Simulation summary

We ran DFT (r2SCAN) on Nb2CSb (P63/mmc) (on the lattice of Hf2CSb) and found that its average distance from each atom to its closest neighbor is 2.456 Å and its mean bond length between the Nb site and its 3 nearest neighbours is 2.257 Å. We ran r²SCAN+D3(BJ) on SeO2 (P42/mbc) (+0.75% shear strain between [110] and [001]) and found that its average distance from each atom to its closest neighbor is 1.687 Å, its d_min(Se–first shell) is 1.629 Å and its longest Se bond length in the first coordination shell is 1.805 Å. We ran hybrid DFT (HSE06) on the (11-20) surface of CsKNa2Te2 (P-3m1) (10.7 Å film) and found that its average distance from each atom to its closest neighbor is 3.257 Å, its film thickness measured between the outermost atomic centers is 8.150 Å and its smallest interatomic separation is 3.009 Å. When CoTa (No. 129) (in the TaRh lattice) is calculated with DFT (r2SCAN), the average distance from each atom to its closest neighbor is 2.688 Å and the mean bond length between the Co site and its 14 nearest neighbours is 2.909 Å. When NpH₃ (No. 164) (+3.6% biaxial (0001) strain at constant perpendicular cell length) is calculated with DFT-PBEsol, the average distance from each atom to its closest neighbor is 2.072 Å, the d_min(H–first shell) is 1.980 Å and the longest H bond length in the first coordination shell is 2.507 Å. When CdSrRaSb₂(110) surface (No. 36) (d_slab = 9.4 Å) is calculated with hybrid DFT (HSE06), the average distance from each atom to its closest neighbor is 3.049 Å, the film thickness measured between the outermost atomic centers is 8.723 Å and the smallest interatomic separation is 2.801 Å. When the (110) surface of La2InGa (P4/mmm) (5.4 Å film) is calculated with DFT (r2SCAN), the average distance from each atom to its closest neighbor is 3.296 Å, the film thickness measured between the outermost atomic centers is 3.197 Å and the smallest interatomic separation is 3.261 Å. We ran DFT (r2SCAN) on Be2ZnHgS4 (P-42m) (+1% biaxial strain in the (001) plane, other dimensions held) and found that its average distance from each atom to its closest neighbor is 2.239 Å, its d_min(Zn–first shell) is 2.361 Å and its longest Zn bond length in the first coordination shell is 2.361 Å. We ran DFT-PBEsol on the (110) surface of TiCo3Al2 (P4/mmm) (4.1 Å film) and found that its average distance from each atom to its closest neighbor is 2.419 Å, its film thickness measured between the outermost atomic centers is 2.323 Å and its smallest interatomic separation is 2.384 Å. We ran DFT (r2SCAN) on Pd₃Sc₂Y(101) surface (No. 123) (d_slab = 9.4 Å) and found that its average distance from each atom to its closest neighbor is 2.761 Å, its film thickness measured between the outermost atomic centers is 8.066 Å and its smallest interatomic separation is 2.657 Å. We ran DFT (r2SCAN) on the (010) surface of FeN2 (Pnnm) (6.8 Å film) and found that its average distance from each atom to its closest neighbor is 1.488 Å, its film thickness measured between the outermost atomic centers is 5.236 Å and its smallest interatomic separation is 1.262 Å. We ran DFT (r2SCAN) on InLi₂SbSe₄(100) surface (No. 119) (d_slab = 8.4 Å) and found that its average distance from each atom to its closest neighbor is 2.658 Å, its film thickness measured between the outermost atomic centers is 6.021 Å and its smallest interatomic separation is 2.579 Å.